First-principles data

C12H10Br4 in No. 2 was studied in r2SCAN+rVV10, where its shear modulus G equals 6.0 GPa, its modulus of elasticity equals 15.4 GPa, its Poisson's ratio equals 0.28, its theoretical density equals 2.49 g/cm^3, its bulk modulus −V(∂P/∂V) equals 11.4 GPa and its elastic anisotropy index Aᵁ equals 0.72. HfTa6O12 in Imm2 was studied in DFT (r2SCAN), where its cell volume per atom equals 12.2 Å³/atom. Within DFT (r2SCAN), HoCuPb in P63mc is found to have a DOS at EF of 0.12 per eV per atom. Within hybrid DFT (HSE06), Li2ZnCoF6 in No. 146 is found to have a calculated electronic band gap of 5.23 eV.